Simulation summary

[r2SCAN] Pd6GaAl in Cmmm, No. 65: elastic constant (C44) = 71.6 GPa, elastic constant (C55) = 71.2 GPa, elastic constant (C66) = 78.2 GPa